PBEsol predicts that Pd4CuIn (space group P3m1) has a product of resistivity and electron mean free path, averaged over directions of 10.39 10⁻¹⁶ Ω m², a bulk resistivity × MFP, basal plane of 8.265 10⁻¹⁶ Ω m², a ρ0λ along c of 21.39 10⁻¹⁶ Ω m², an isotropic Poisson ratio (VRH) of 0.390, a longitudinal wave speed cL in a polycrystal of 4.338 km/s and a transverse elastic wave velocity in the polycrystal of 1.839 km/s.
PBEsol predicts that Sc2Ga (space group I4/mmm) has a product of resistivity and electron mean free path, averaged over directions of 16.01 10⁻¹⁶ Ω m², a bulk resistivity × MFP, basal plane of 12.90 10⁻¹⁶ Ω m², an isotropic Poisson ratio (VRH) of 0.239, a longitudinal wave speed cL in a polycrystal of 5.552 km/s, a transverse elastic wave velocity in the polycrystal of 3.251 km/s and an elastic Debye temperature θD of 394.5 K.
PBEsol predicts that AgRhTe2 (space group R-3m) has a product of resistivity and electron mean free path, averaged over directions of 67.70 10⁻¹⁶ Ω m², a bulk resistivity × MFP, basal plane of 68.13 10⁻¹⁶ Ω m², a ρ0λ along c of 66.87 10⁻¹⁶ Ω m² and an isotropic Poisson ratio (VRH) of 0.409.
PBEsol gives CuRh2Pt (space group I-4m2) a product of resistivity and electron mean free path, averaged over directions of 9.866 10⁻¹⁶ Ω m², a bulk resistivity × MFP, basal plane of 8.288 10⁻¹⁶ Ω m², a ρ0λ along c of 15.93 10⁻¹⁶ Ω m², an isotropic Poisson ratio (VRH) of 0.313, a longitudinal wave speed cL in a polycrystal of 5.342 km/s and a transverse elastic wave velocity in the polycrystal of 2.787 km/s.
PBEsol predicts that AgZn2Al (space group I-4m2) has a product of resistivity and electron mean free path, averaged over directions of 7.569 10⁻¹⁶ Ω m², a bulk resistivity × MFP, basal plane of 7.121 10⁻¹⁶ Ω m², a ρ0λ along c of 8.660 10⁻¹⁶ Ω m² and an isotropic Poisson ratio (VRH) of 0.455.